## Ge1 Mg1 O4 Zn1 (space group #74)
r2SCAN results
11 component of the elastic stiffness tensor in Voigt notation: 319 GPa
12 component of the elastic stiffness tensor in Voigt notation: 101 GPa
13 component of the elastic stiffness tensor in Voigt notation: 133 GPa
22 component of the elastic stiffness tensor in Voigt notation: 314 GPa
23 component of the elastic stiffness tensor in Voigt notation: 143 GPa
33 component of the elastic stiffness tensor in Voigt notation: 281 GPa

## Bi14 Mo5 O36 (space group #5)
r2SCAN results
44 component of the elastic stiffness tensor in Voigt notation: 40.5 GPa
55 component of the elastic stiffness tensor in Voigt notation: 36.7 GPa
66 component of the elastic stiffness tensor in Voigt notation: 21.7 GPa
15 component of the elastic stiffness tensor in Voigt notation: 7.0 GPa
25 component of the elastic stiffness tensor in Voigt notation: 2.7 GPa
35 component of the elastic stiffness tensor in Voigt notation: 2.2 GPa

## Hf1 Mn2 O8 W1 (space group #65)
r²SCAN+U results
44 component of the elastic stiffness tensor in Voigt notation: 63.6 GPa
55 component of the elastic stiffness tensor in Voigt notation: 83.0 GPa
66 component of the elastic stiffness tensor in Voigt notation: 27.4 GPa

## Sr2ZnAsP (space group Cmc21)
r²SCAN+rVV10 results
11 component of the elastic stiffness tensor in Voigt notation: 114 GPa
12 component of the elastic stiffness tensor in Voigt notation: 38.8 GPa
13 component of the elastic stiffness tensor in Voigt notation: 29.6 GPa
22 component of the elastic stiffness tensor in Voigt notation: 49.1 GPa
23 component of the elastic stiffness tensor in Voigt notation: 40.7 GPa
33 component of the elastic stiffness tensor in Voigt notation: 63.2 GPa

## Co6 Fe1 Si3 (space group #11)
r2SCAN results
46 component of the elastic stiffness tensor in Voigt notation: 36.8 GPa

## Nb2 Pt1 S4 Se2 (space group #12)
r²SCAN+rVV10 results
46 component of the elastic stiffness tensor in Voigt notation: -4.4 GPa

## Ba3PdIn3 (space group C2/m)
r2SCAN results
44 component of the elastic stiffness tensor in Voigt notation: 14.8 GPa
55 component of the elastic stiffness tensor in Voigt notation: 16.7 GPa
66 component of the elastic stiffness tensor in Voigt notation: 5.2 GPa
15 component of the elastic stiffness tensor in Voigt notation: 0.5 GPa
25 component of the elastic stiffness tensor in Voigt notation: 4.9 GPa
35 component of the elastic stiffness tensor in Voigt notation: -1.4 GPa

## Ba1 N2 O2 Si2 (space group #36)
r2SCAN results
remark: elastically unstable
44 component of the elastic stiffness tensor in Voigt notation: 109 GPa
55 component of the elastic stiffness tensor in Voigt notation: 66.2 GPa
66 component of the elastic stiffness tensor in Voigt notation: -2.9 GPa

## CuCrP2S6 (copper chromium thiophosphate) (space group #14)
r²SCAN+rVV10 results
46 component of the elastic stiffness tensor in Voigt notation: -0.6 GPa

## Bi1 In1 Mn2 O6 (space group #146)
r²SCAN+U results
11 component of the elastic stiffness tensor in Voigt notation: 270 GPa
12 component of the elastic stiffness tensor in Voigt notation: 142 GPa
13 component of the elastic stiffness tensor in Voigt notation: 89.0 GPa
33 component of the elastic stiffness tensor in Voigt notation: 171 GPa
44 component of the elastic stiffness tensor in Voigt notation: 63.7 GPa
14 component of the elastic stiffness tensor in Voigt notation: 2.5 GPa

## Sc4Rh3Ir (space group I4/mmm)
r2SCAN results
11 component of the elastic stiffness tensor in Voigt notation: 246 GPa
12 component of the elastic stiffness tensor in Voigt notation: 116 GPa
13 component of the elastic stiffness tensor in Voigt notation: 112 GPa
33 component of the elastic stiffness tensor in Voigt notation: 249 GPa
44 component of the elastic stiffness tensor in Voigt notation: 63.9 GPa
66 component of the elastic stiffness tensor in Voigt notation: 62.8 GPa

## Ag2 Ba1 La1 (space group #31)
r2SCAN results
44 component of the elastic stiffness tensor in Voigt notation: 11.9 GPa
55 component of the elastic stiffness tensor in Voigt notation: 13.8 GPa
66 component of the elastic stiffness tensor in Voigt notation: 13.9 GPa

## Sn5 Te7 (space group #12)
r²SCAN+rVV10 results
46 component of the elastic stiffness tensor in Voigt notation: 2.2 GPa

## Bi(N3)3 (space group P-1)
r²SCAN+rVV10 results
44 component of the elastic stiffness tensor in Voigt notation: 14.5 GPa
55 component of the elastic stiffness tensor in Voigt notation: 14.5 GPa
66 component of the elastic stiffness tensor in Voigt notation: 13.1 GPa
14 component of the elastic stiffness tensor in Voigt notation: 1.3 GPa
15 component of the elastic stiffness tensor in Voigt notation: -2.4 GPa
16 component of the elastic stiffness tensor in Voigt notation: -5.8 GPa

## CoTi(PO4)2 (space group P-1)
r²SCAN+U results
45 component of the elastic stiffness tensor in Voigt notation: -0.4 GPa
46 component of the elastic stiffness tensor in Voigt notation: -3.2 GPa
56 component of the elastic stiffness tensor in Voigt notation: 0.5 GPa

## L12 LuPd3
r2SCAN results
11 component of the elastic stiffness tensor in Voigt notation: 194 GPa
12 component of the elastic stiffness tensor in Voigt notation: 126 GPa
44 component of the elastic stiffness tensor in Voigt notation: 81.3 GPa

## Cr3 Pt5 (space group #65)
r2SCAN results
11 component of the elastic stiffness tensor in Voigt notation: 325 GPa
12 component of the elastic stiffness tensor in Voigt notation: 168 GPa
13 component of the elastic stiffness tensor in Voigt notation: 153 GPa
22 component of the elastic stiffness tensor in Voigt notation: 332 GPa
23 component of the elastic stiffness tensor in Voigt notation: 160 GPa
33 component of the elastic stiffness tensor in Voigt notation: 309 GPa

## Bi2 Ti8 Zn1 (space group #12)
r2SCAN results
44 component of the elastic stiffness tensor in Voigt notation: 80.0 GPa
55 component of the elastic stiffness tensor in Voigt notation: 50.9 GPa
66 component of the elastic stiffness tensor in Voigt notation: 76.0 GPa
15 component of the elastic stiffness tensor in Voigt notation: -4.6 GPa
25 component of the elastic stiffness tensor in Voigt notation: 8.5 GPa
35 component of the elastic stiffness tensor in Voigt notation: 5.8 GPa

## BeP2 (beryllium diphosphide) (space group #15)
r2SCAN results
44 component of the elastic stiffness tensor in Voigt notation: 91.0 GPa
55 component of the elastic stiffness tensor in Voigt notation: 91.0 GPa
66 component of the elastic stiffness tensor in Voigt notation: 92.4 GPa
15 component of the elastic stiffness tensor in Voigt notation: 0.2 GPa
25 component of the elastic stiffness tensor in Voigt notation: -0.4 GPa
35 component of the elastic stiffness tensor in Voigt notation: -0.2 GPa

## Y2NiGa3 (space group Cm)
r2SCAN results
46 component of the elastic stiffness tensor in Voigt notation: 6.6 GPa

## Ag1 Au1 Sc2 (space group #225)
r2SCAN results
11 component of the elastic stiffness tensor in Voigt notation: 137 GPa
12 component of the elastic stiffness tensor in Voigt notation: 87.3 GPa
44 component of the elastic stiffness tensor in Voigt notation: 52.9 GPa

## Bi1 Ca1 Pd2 (space group #59)
r2SCAN results
remark: elastically unstable
11 component of the elastic stiffness tensor in Voigt notation: 121 GPa
12 component of the elastic stiffness tensor in Voigt notation: 32.9 GPa
13 component of the elastic stiffness tensor in Voigt notation: 34.6 GPa
22 component of the elastic stiffness tensor in Voigt notation: 56.7 GPa
23 component of the elastic stiffness tensor in Voigt notation: 25.0 GPa
33 component of the elastic stiffness tensor in Voigt notation: 52.7 GPa

## Cl6 K1 Na1 Pb2 (space group #146)
r²SCAN+rVV10 results
15 component of the elastic stiffness tensor in Voigt notation: 0.2 GPa

## Ag4 Hf1 Zr1 (space group #123)
r2SCAN results
remark: elastically unstable
11 component of the elastic stiffness tensor in Voigt notation: 133 GPa
12 component of the elastic stiffness tensor in Voigt notation: 143 GPa
13 component of the elastic stiffness tensor in Voigt notation: 98.8 GPa
33 component of the elastic stiffness tensor in Voigt notation: 181 GPa
44 component of the elastic stiffness tensor in Voigt notation: 60.7 GPa
66 component of the elastic stiffness tensor in Voigt notation: 98.2 GPa